Calculated properties

Formula  Symmetry  Case  Functional  Remark  Result
GaN  P63mc  Ge migration by the interstitial mechanism, wurtzite, charge +4  HSE  In r2SCAN a form with the displaced host atom further from the guest, or the host further rearranged, lies up to 0.5 eV below the lowest compact form  migration barrier (within the (0 0 1) plane) 1.86 eV
MgO (magnesium oxide)  -  H_i diffusion, +1 charge state  RPA+ on HSE06's orbitals  this method missed its lab check  migration barrier (in all three dimensions) 0.42 eV